DFT results

With r²SCAN+rVV10, we obtain for a copper(111)/tantalum(V) nitride (011) stack an interface spacing of 1.27 angstrom.
Calculations on a cobalt aluminide (110)/tantalum pentoxide (100) stack with r²SCAN+rVV10 yield an interface spacing of 1.38 angstrom.
Calculations on a ruthenium(0001)/ditungsten carbide (111) stack with r²SCAN+rVV10 yield an interface spacing of 1.60 angstrom.
With r²SCAN+rVV10, we obtain for a zinc(0001)/yttrium orthoaluminate (100) stack an interface spacing of 2.40 angstrom.
Calculations on a nickel(001)/yttrium disilicate (110) stack with r²SCAN+rVV10 yield an interface spacing of 1.93 angstrom.